DFT results

According to RPA@r2SCAN, Sr2Se3 (P-1) has an energy of formation of -1.8 eV/atom.